DFT results

DFT-HSE06 predicts that Ag2BiCuAl4O12 in Immm has a conventional cell volume (Z = 2) of 383.2 Å³ and a volume per atom of 9.580 Å³.
DFT-r2SCAN predicts that tetragonal NiCo3Al4 in P4/mmm has a conventional cell volume (Z = 1) of 90.87 Å³.
DFT-r2SCAN gives tetragonal Li5AgSb2O8 in P-4 a conventional cell volume of 189.9 Å³ and a number of formula units Z of 1.
DFT-PBEsol gives PbZn3S4 in P-43m a conventional cell volume (Z = 1) of 180.5 Å³.
DFT-HSE06 predicts that tetragonal HfTiCu in P4/mmm has a conventional cell volume (Z = 2) of 102.9 Å³.
r²SCAN+rVV10 predicts that trigonal Sb2Te in P-3m1 has a conventional cell volume of 180.2 Å³ and a number of atoms in the cell of 6.
DFT-r2SCAN predicts that monoclinic Al3O3(PO4) in P2_1/c has a conventional cell volume of 430.8 Å³, a number of atoms in the cell of 44 and a volume per atom of 9.790 Å³.
DFT-r2SCAN predicts that monoclinic Ge2Si3O10 in C2 has a conventional cell volume of 678.4 Å³ and a number of formula units Z of 2.